{"compound": "CsCuZrSe3", "space_group": "Cmcm", "method": "r²SCAN", "mass per unit volume [g/cm³]": 5.37, "formation energy with respect to competing phases [meV per atom]": -76, "E_coh [eV per atom]": 4.32}
{"compound": "ReNiSn", "space_group": "F-43m", "method": "LDA", "average DOS within approximately ±0.2 eV of the Fermi level [states/eV per atom]": 1.859, "mean Fermi velocity ⟨vF⟩ [10⁵ m/s]": 1.345, "spin polarization near EF [%]": -37.80, "highest spin magnetic moment among all atomic sites [μB]": 0.746}